Calculated properties

1. CaSnB12 (calcium tin boride) in #225, 119Sn Mössbauer parameters: r²SCAN Sn isomer shift relative to CaSnO3 or SnO2 4.36 mm/s, quadrupole splitting (QS) at the Sn site 0.00 mm/s